Compound; Symmetry; Functional; Result
AgMg2InTe4; I-42m; r²SCAN; "powder SHG coefficient 32.1 pm/V; largest second-harmonic generation d coefficient for all-parallel polarisations 43.9 pm/V; Miller's delta 0.176 pm/V"
Bi1 La1 O3; C2/c; r²SCAN; "powder SHG coefficient 0.00 pm/V; largest second-harmonic generation d coefficient for all-parallel polarisations 0.00 pm/V"